Q: What does r²SCAN+U give for Ca₂VO₃ [P3̄m1, no. 164]?
A: The hull distance is 27 meV/atom and the crystallographic density Dx is 4.03 g cm⁻³.

Q: What does r2SCAN give for Ca₂MgN₂ [P2₁/c, no. 14]?
A: The hull distance is 61 meV/atom, the energy of cohesion is 4.00 eV/atom and the crystallographic density Dx is 2.81 g cm⁻³.

Q: What does r2SCAN give for AuV₂S₄ [Imm2, no. 44]?
A: The hull distance is 27 meV/atom, the energy of cohesion is 4.41 eV/atom, the crystallographic density Dx is 5.23 g cm⁻³ and the ΔEf with SOC is -0.894 eV/atom.

Q: What does r²SCAN+U give for KSrCeCl6 [P-31c]?
A: The hull distance is 52 meV/atom and the crystallographic density Dx is 2.57 g cm⁻³.

Q: What does r²SCAN+U give for MgV5O10 [P1]?
A: The hull distance is 91 meV/atom and the crystallographic density Dx is 4.14 g cm⁻³.

Q: What does r²SCAN+rVV10 give for SrHfCl₆ [R3̄, no. 148]?
A: The hull distance is 12 meV/atom, the energy of cohesion is 4.51 eV/atom, the crystallographic density Dx is 3.59 g cm⁻³ and the ΔEf with SOC is -2.442 eV/atom.

Q: What does r²SCAN+U+rVV10 give for Cs₂MnSnBr₆ [Fm3̄m, no. 225]?
A: The hull distance is 17 meV/atom, the crystallographic density Dx is 4.41 g cm⁻³ and the ΔEf with SOC is -1.477 eV/atom.

Task: estimate the r²SCAN+U result for La₄MgMo₂O₁₂ [P1̄, no. 2].
Answer: hull distance 46 meV/atom and crystallographic density Dx 6.17 g cm⁻³

Task: estimate the r²SCAN+rVV10 result for K₂SiSeS₂ [C2/m, no. 12].
Answer: hull distance 0.0 meV/atom, energy of cohesion 3.84 eV/atom and crystallographic density Dx 2.50 g cm⁻³

Task: estimate the r²SCAN+U result for Li₂CuNiF₆ [P2₁/c, no. 14].
Answer: hull distance 23 meV/atom and crystallographic density Dx 4.14 g cm⁻³

Task: estimate the r2SCAN result for CoAsP [P21/c].
Answer: hull distance 0.0 meV/atom, energy of cohesion 4.07 eV/atom and crystallographic density Dx 6.46 g cm⁻³

Q: What does r²SCAN+rVV10 give for CsPrGeI₆ [P312, no. 149] (remark: 4f levels left out)?
A: The hull distance is 69 meV/atom, the crystallographic density Dx is 4.21 g cm⁻³ and the ΔEf with SOC is -1.175 eV/atom.